r2SCAN+rVV10 predicts that MnGaAlSe<sub>4</sub> in I-4, no. 82 (at 300 K) has a lattice thermal conductivity of 6.6 W/(m K), an isotopically pure lattice thermal conductivity of 6.7 W/(m K), a lattice thermal conductivity in 100 nm grains of 3.5 W/(m K), a lattice thermal diffusivity of 4.2 mm²/s, an isochoric heat capacity of 1.56 MJ/(m³ K) and a heat capacity weighted anharmonic linewidth percent of frequency of 0.91. r2SCAN gives Ca<sub>2</sub>AgSn<sub>8</sub> in P4/mmm, no. 123 a states at the Fermi level of 0.46 per eV per atom. r2SCAN+U gives a TiVO<sub>4</sub>(11-1) slab in P2<sub>1</sub>/c, no. 14 (outermost layer O, subsurface TiVO<sub>2</sub>) an outer atoms move out from slab middle (O) of 0.01 Å. r2SCAN+rVV10 predicts that TeS<sub>2</sub> in C2, no. 5 (at 300 K) has a lattice thermal conductivity within one 100 nm grain (a) of 0.71 W/(m K), a lattice thermal conductivity within one 100 nm grain (b) of 1.6 W/(m K) and a lattice thermal conductivity within one 100 nm grain (c) of 3.2 W/(m K).